Computed values

Formula; Space group; System; Functional; Remark; Lowest energy change on exchanging the positions of two dissimilar atoms [eV]
Zr3Si2; #127; elements: metals; r2SCAN meta-GGA; -; 4.99
La6Rh5; P-31m; elements: metals; r2SCAN meta-GGA; another defect is cheaper; 5.62